Computed values

| crystal | symmetry | theory | remark | energy of formation [eV/atom] | experiment |
|---|---|---|---|---|---|
| Sn<sub>8</sub>O<sub>5</sub>(PO<sub>4</sub>)<sub>2</sub> | C2/m, No. 12 | r²SCAN | - | -1.71 | - |
| t-AlF<sub>3</sub> | - | r²SCAN | - | -3.85 | AlF3 (R-3c): formation enthalpy -1504 kJ/mol (298 K) |
| FeCo<sub>2</sub>Ga<sub>4</sub> | P4/mmm, No. 123 | r²SCAN | - | -0.14 | - |
| CsAu<sub>3</sub>Ga<sub>2</sub> | Pnma, No. 62 | r²SCAN | - | -0.35 | - |
| ZnTeO<sub>4</sub> | P2/c, No. 13 | r²SCAN | - | -1.25 | - |
| SrYCuTeSe<sub>2</sub> | Cmcm, No. 63 | r2SCAN+rVV10 | - | -1.66 | - |
| Na<sub>3</sub>PSe<sub>4</sub> | Pmn2<sub>1</sub>, No. 31 | r2SCAN+D3(BJ) | doubtful: it includes the strain energy of another functional's geometry | -0.82 | - |
| SiGe<sub>4</sub>C | Cm, No. 8 | r²SCAN | - | 0.30 | - |
| Re<sub>8</sub>CuAl<sub>5</sub> | P4/mmm, No. 123 | r²SCAN | - | -0.30 | - |
| perovskite KMgF<sub>3</sub> | Pm-3m, No. 221 | rev-vdW-DF2 | - | -3.44 | - |
| WMnAl<sub>2</sub> | P4mm, No. 99 | r²SCAN | - | -0.09 | - |
| TmIr<sub>3</sub>B<sub>2</sub> | P6/mmm, No. 191 | r²SCAN | - | -0.77 | - |
| Tl<sub>2</sub>PuCl<sub>6</sub> | C2/m, No. 12 | r2SCAN+rVV10 | - | -1.77 | - |
| GaBP2 | R3m | MACE-MPA-0 (machine-learned potential) | - | -0.12 | - |
| Sc2Fe2CoAl | C2/m | PBEsol | - | -0.38 | - |
| In<sub>4</sub>Ga<sub>2</sub>P<sub>3</sub>As<sub>3</sub> | P3m1, No. 156 | HSE06 | doubtful: it includes the strain energy of another functional's geometry | -0.36 | - |
| AlS | R-3m | optB86b-vdW | - | -0.94 | - |
| AlGe | P-1, No. 2 | r²SCAN | - | 0.05 | - |
| Gd<sub>3</sub>InO<sub>6</sub> | R-3, No. 148 | r²SCAN | - | -3.25 | - |
| Sn<sub>2</sub>GeSi | I2<sub>1</sub>2<sub>1</sub>2<sub>1</sub>, No. 24 | LAK | doubtful: it includes the strain energy of another functional's geometry | 0.14 | - |
| Ba2GaNbO6 | P63/mmc | r²SCAN | - | -2.92 | - |
| TiCdMg<sub>2</sub> | P4/mmm, No. 123 | RPA@r2SCAN | doubtful: it includes the strain energy of another functional's geometry | 0.03 | - |
| GaAlSb<sub>2</sub> | P-4m2, No. 115 | r2SCAN+rVV10 | - | -0.22 | - |
| As1 Cs1 H2 Zn2 | #63 | r²SCAN | - | -0.30 | - |